First-principles data

A slab model of the (101) surface of Ca4PtAu (~12 Å thick ({111} of the parent cubic lattice), outermost Ca replaced by Mg) was studied in r²SCAN, where its density of electronic states g(E) within roughly 0.2 eV on either side of the Fermi level equals 0.363 states/eV per atom.